DFT results

crystal & symmetry & system & method & result \\
\hline
AgIrS$_2$ & R-3m & - & GGA-PBEsol & lowest optical phonon at the zone centre (negative if imaginary) 68.11 cm⁻¹ \\
Ba$_3$S$_2$Te & P-3m1 & - & r²SCAN and r²SCAN+rVV10 & electronic permittivity 4.84; ionic permittivity 7.65; refractive index 2.20; birefringence 0.017; reflectance below the gap 0.141; electronic polarisability 28.8 Å³ per formula unit \\
F$_6$FeK$_2$Tl & P2$_1$/c & - & r²SCAN+U & distance to the next valence band of its spin 0.00 eV \\
BaCuScSe$_3$ & Cmcm & (1 0 0)-oriented surface, outermost layer BaCuScSe$_3$, subsurface BaCuScSe$_3$, from the bulk band edges & HSE06 hybrid DFT & surface ionization energy 4.48 eV \\